According to MACE-MPA-0 (machine-learned potential), silver aluminium telluride (AgAlTe₂) (space group Fdd2) has a volume of the unit cell (Z = 8) of 1014 Å³.

According to r²SCAN+rVV10, Hg₂SiSe₄ (space group I4̄) has a unit cell volume (14 atoms) of 361.5 Å³ and a volume per atom of 25.82 Å³.

According to r2SCAN meta-GGA, CuBe₇Zn₄ (space group P3̄m1) has a cell volume V of 122.0 Å³ and a number of formula units Z of 1.

At the DFT (PBE) level, InGa₂As₂Sb (space group P3m1) shows a conventional cell volume of 167.2 Å³ and a number of atoms in the cell of 6.